Simulation summary

Ca-Co-Ga compound CaCo2Ga3 [Cmcm], (100) facet, top layer Ga, then Co by DFT-r2SCAN → work function 4.68 eV